DFT results

Compound & Symmetry & Functional & Result \\
\hline
hexagonal TaCuAu & P6̄m2, #187 & r²SCAN & resistivity times mean free path along worst axis 28.4 ×10⁻¹⁶ Ω m² \\
tetragonal Ta₂Co₅AlB₂ & P4/mbm, #127 & r²SCAN & resistivity times mean free path along worst axis 36.5 ×10⁻¹⁶ Ω m²; spin polarisation of current 94 % \\
trigonal Cu₂PdTe₆ & P3̄1m, #162 & r2SCAN+rVV10 & resistivity times mean free path along worst axis 13.8 ×10⁻¹⁶ Ω m² \\
monoclinic Ba₂LaAl₂Sb₄ & C2/m, #12 & r2SCAN+rVV10 & resistivity times mean free path along worst axis 85.4 ×10⁻¹⁶ Ω m² \\
tetragonal IrAu₃Zn₄ & P4/mmm, #123 & r²SCAN & resistivity times mean free path along worst axis 17.4 ×10⁻¹⁶ Ω m² \\
CaNiSi2 & P63/mmc & r²SCAN & resistivity times mean free path along worst axis 16.4 ×10⁻¹⁶ Ω m² \\
NiAs-type PtBi & - & r²SCAN & resistivity times mean free path along worst axis 12.4 ×10⁻¹⁶ Ω m² \\
BaCuInSn2 & Imm2 & r²SCAN & resistivity times mean free path along worst axis 33.7 ×10⁻¹⁶ Ω m² \\
rhombohedral YHfZr₂N₄ & R3m, #160 & r²SCAN & resistivity times mean free path along worst axis 13.7 ×10⁻¹⁶ Ω m² \\
tetragonal Pt₆GaSn & I4̄2m, #121 & r²SCAN & resistivity times mean free path along worst axis 19.8 ×10⁻¹⁶ Ω m² \\
monoclinic RhPdGa₂ & C2/m, #12 & r²SCAN & resistivity times mean free path along worst axis 21.9 ×10⁻¹⁶ Ω m² \\
HfVMo & Imma & r²SCAN & resistivity times mean free path along worst axis 13.3 ×10⁻¹⁶ Ω m² \\
Ta2VSb & Ama2 & r²SCAN & resistivity times mean free path along worst axis 35.3 ×10⁻¹⁶ Ω m² \\
hexagonal Sc₃PdAl₃Si₂ & P6̄2m, #189 & r²SCAN & resistivity times mean free path along worst axis 28.5 ×10⁻¹⁶ Ω m² \\
tetragonal HfCuAu & P4/mmm, #123 & r²SCAN & resistivity times mean free path along worst axis 39.2 ×10⁻¹⁶ Ω m²; spin polarisation of current 10 % \\
shandite-type Pd₃Tl₂S₂ & - & r²SCAN & resistivity times mean free path along worst axis 25.8 ×10⁻¹⁶ Ω m² \\
Pd2Ag2Al & I4/mmm & r²SCAN & resistivity times mean free path along worst axis 13.9 ×10⁻¹⁶ Ω m² \\
Sc2Pd3Si5 & Ibam & r²SCAN & resistivity times mean free path along worst axis 39.2 ×10⁻¹⁶ Ω m² \\
Sc2PtCuGa4 & Amm2 & r²SCAN & resistivity times mean free path along worst axis 39.3 ×10⁻¹⁶ Ω m² \\
orthorhombic CaMg₃In₇ & Cmcm, #63 & r²SCAN & resistivity times mean free path along worst axis 24.1 ×10⁻¹⁶ Ω m² \\
orthorhombic MgSn₂Sb₂ & Cmc2₁, #36 & r2SCAN+rVV10 & resistivity times mean free path along worst axis 86.5 ×10⁻¹⁶ Ω m² \\
orthorhombic Ni₄PdPt & Pmmm, #47 & r²SCAN & resistivity times mean free path along worst axis 7.83 ×10⁻¹⁶ Ω m²; spin polarisation of current 35 % \\
orthorhombic YWFe₁₁ & Imm2, #44 & r²SCAN & resistivity times mean free path along worst axis 23.0 ×10⁻¹⁶ Ω m²; spin polarisation of current 28 % \\
tetragonal Ni₂N & P4/mmm, #123 & r²SCAN & resistivity times mean free path along worst axis 10.5 ×10⁻¹⁶ Ω m² \\